Calculated properties

TbCrTeO6 (P-31c) was studied in r2SCAN+U, where its θCW without 4f moments equals -30 K.